DFT results

Compound & Space group & Method & Result \\
\hline
burnt lime & P6$_3$/mmc & hybrid DFT (HSE06) & cell volume V 55.68 Å³; number of atoms in the cell 4 \\
AgCu$_4$Ni & Cm & DFT (PBEsol) & cell volume V 144.9 Å³; number of atoms in the cell 12; volume per atom 12.07 Å³ \\
S$_{10}$Sn$_3$Ti$_2$ & C2/m & rev-vdW-DF2 & cell volume V 654.9 Å³; number of formula units Z 2 \\
As$_2$Ca$_3$PS$_3$Y$_3$ & Cm & r²SCAN+D3(BJ) & cell volume V 564.8 Å³; number of formula units Z 2; volume per atom 23.53 Å³ \\
GeSn2S3Se3 & R3 & rev-vdW-DF2 & cell volume V (hexagonal axes) 634.5 Å³; number of atoms in the cell 27 \\
barium aluminum tantalate & P4/mmm & SevenNet-l3i5+D3(BJ) (machine-learned potential) & cell volume V 130.4 Å³; number of formula units Z 1 \\
F$_2$NiO$_2$Ti & I4$_1$md & r²SCAN+U & cell volume V (24 atoms) 260.2 Å³ \\
Ga5P2As2Sb & R3m & r²SCAN+SOC & cell volume V (hexagonal axes) 686.1 Å³; number of formula units Z 3 \\
Sc2Ir5GeSi2 & P4/mbm & DFT (r2SCAN) & cell volume V 302.8 Å³; number of atoms in the cell 20 \\
GaIrO$_3$ & R$\bar{3}$ & DFT (r2SCAN) & cell volume V (hexagonal axes) 312.9 Å³; number of formula units Z 6 \\
Al$_4$Au$_8$CaSr$_3$ & Imm2 & DFT (PBEsol) & cell volume V 718.9 Å³; number of formula units Z 2 \\
Al$_3$BC & P6$_3$/mmc & DFT (PBE) & cell volume V 122.7 Å³; number of formula units Z 2 \\